Computed values

formula & symmetry & theory & result \\
\hline
Au6ZnGa & P-1 & r2SCAN & cell volume V (Z = 1) 142.7 Å³ \\
TaPt$_8$ & I4/mmm, #139 & PET-OMat-S (machine-learned potential) & unit cell volume (Z = 2) 282.9 Å³; volume per atom 15.72 Å³ \\
WRh$_5$Ga$_4$ & P4/mmm, #123 & r2SCAN & unit cell volume (Z = 1) 137.2 Å³ \\
La2PtNiB2N2 & P-4m2 & r2SCAN & cell volume V 109.9 Å³; number of atoms in the cell 8 \\
RhTlInPb & C222$_1$, #20 & r2SCAN & volume of the conventional unit cell 780.2 Å³; number of atoms in the cell 32 \\
Pb$_2$InVO$_6$ & Pmm2, #25 & LDA & unit cell volume (Z = 1) 139.9 Å³ \\
HfGe & Cmcm, #63 & PBEsol & unit cell volume 142.1 Å³; number of formula units Z 4; volume per atom 17.77 Å³ \\
Sn2ZnSe3 & I4/mmm & optB88-vdW & cell volume 312.0 Å³; number of formula units Z 2 \\